DFT results

SrMoO3 (Ibam)
functional: r²SCAN+U shifted to the HSE06 gap
direct absorption onset at α = 10 μm⁻¹: 1.69 eV
ideal PCE at 0.5 μm absorber thickness (direct transitions only): 21.1 %

c-sodium thioantimonate
functional: r²SCAN shifted to the HSE06 gap
direct absorption onset at α = 10 μm⁻¹: 3.76 eV
direct-transition absorption coefficient α(589 nm): 0.00 per μm
ideal PCE at 0.5 μm absorber thickness (direct transitions only): 1.1 %